Within DFT (LDA), Au$_2$Ba in #191 (biaxially strained by +1% in the (10-10) plane, cell otherwise fixed) is found to have a computed band gap of 0.00 eV. KBiTe2 in R-3m was studied in DFT (r2SCAN), where its hole mass in the heaviest direction equals 14.34 mₑ, its holes' distance to the next band at their edge equals 0.44 eV, its electrons' least distance to the next band, among the states near their edge equals 0.67 eV, its holes' least distance to the next band, among the states near their edge equals 0.06 eV and its complexity factor of the electrons in r2SCAN equals 1.6. An isolated sheet of r-BN in #160 (2 monolayers) was studied in vdW-DF2, where its cleavage energy equals 0.45 J/m2. ordered Sc$_{0.5}$Al$_{0.5}$N in #160 (+1% [1-100] uniaxial strain) was studied in DFT-PBEsol, where its volume equals 12.4 Å³/atom. MnP-type MoAs was studied in DFT (r2SCAN), where its formation energy equals -0.27 eV/atom. Within PBEsol, from the elastic constants, Li2In3 in P4/m is found to have a longitudinal sound speed of a polycrystal of 3.33 km/s, a shear sound speed of a polycrystal of 1.80 km/s and a Debye temperature from the elastic constants of 217 K. AlCoZr in #63 was studied in DFT (r2SCAN) (remark: the magnetic order is undecided), where its largest atomic moment equals 1.32 μB, its magnetisation equals 0.00 T, its size of the spin polarisation at Fermi level equals 0.0 % and its lead of parallel spins over the best other order equals -2 meV per magnetic atom. Within MACE-MPA-0+D3(BJ) (machine-learned potential), perovskite VKF$_3$ (remark: not the ground state; without LO-TO splitting) is found to have a highest zone-center phonon of 482 cm-1. cubic BiLi$_3$ was studied in DFT (LDA), where its volume equals 17.5 Å³/atom. Mo$_2$BaGe$_2$ in #139 was studied in DFT (r2SCAN), where its volume equals 22.2 Å³/atom. Within DFT (r2SCAN), NaSb3O8 in I222 is found to have a magnetic moment of 0.00 μB/atom. Within DFT (r2SCAN), ScMo2B4 in Immm is found to have a volume of 10.0 Å³/atom.